crystal & space group & functional & C$_{abs}$/V of a small sphere in water (400–700 nm) [μm²/μm³] & C$_{abs}$/V of a small sphere in water (700–1350 nm) [μm²/μm³] \\
\hline
CuAg4Ga4 & I4/mmm & DFT-r2SCAN & 10 & 2.0 \\
Hf2GaAl & P21/m & DFT-r2SCAN & 15 & 6.5 \\
Ag3Zn4 & Immm & DFT-r2SCAN & 16 & 2.1 \\
cubic Ra$_2$LaPtO$_6$ & Fm-3m & DFT-r2SCAN & 2.1 & 4.7 \\
cubic SrIn$_7$ & Fm-3m & DFT-r2SCAN & 6.8 & 1.5 \\
orthorhombic NbIrSi & Pnma & DFT-r2SCAN & 10 & 3.0 \\
tetragonal VRh$_2$Cu & P4/mmm & DFT-r2SCAN & 7.5 & 2.3 \\
LaMgIrGe2 & I-4m2 & DFT-r2SCAN & 16 & 6.6 \\
tetragonal Ba$_2$Zn$_4$In$_3$Sn & P-4m2 & DFT-r2SCAN & 15 & 6.7 \\
NiAs-type titanium monoantimonide & - & DFT-r2SCAN & 13 & 5.6 \\
hexagonal Nb$_2$SiC & P6$_3$/mmc & DFT-r2SCAN & 12 & 4.1 \\
Mg₄RuPtGe₂ & P-6m2 & DFT-r2SCAN & 17 & 4.7 \\
VPt2Ag & P4/mmm & DFT-r2SCAN & 12 & 4.1 \\
orthorhombic Sc$_2$IrCuGa$_4$ & Amm2 & DFT-r2SCAN & 14 & 5.2 \\
orthorhombic BaPt$_2$Ga$_4$ & Immm & DFT-r2SCAN & 23 & 4.8 \\
monoclinic Ag$_6$Ga$_5$Al & C2/m & DFT-r2SCAN & 7.6 & 2.5 \\